tetragonal Cd3 S2 Se1 [No. 119] by DFT (PBE) → cell volume (12 atoms) 326.5 Å³
rhombohedral Br3 In1 Sn1 [No. 161] by r²SCAN+rVV10 → cell volume (hexagonal axes, 30 atoms) 1014 Å³, volume per atom 33.79 Å³
monoclinic Pb1 Pd7 Sn7 [No. 6] by DFT (r2SCAN) → cell volume 305.8 Å³, number of formula units Z 1
CsIF8 [I4mm] by DFT (r2SCAN) → cell volume (Z = 2) 344.6 Å³
tetragonal ordered PbS$_{0.2}$Se$_{0.8}$ [No. 139] by SCAN → cell volume (20 atoms) 570.5 Å³
tetragonal lithium indium oxide (LiInO$_2$) [No. 122] by DFT (r2SCAN) → cell volume 205.5 Å³, number of formula units Z 4
monoclinic Mo3 N4 Ti1 [No. 10] by PET-MAD-S 1.6 (machine-learned potential) → cell volume 79.68 Å³, number of formula units Z 1, volume per atom 9.959 Å³
orthorhombic Cd3 Mg2 S1 Te4 [No. 44] by SevenNet-0 (machine-learned potential) → cell volume 661.6 Å³, number of formula units Z 2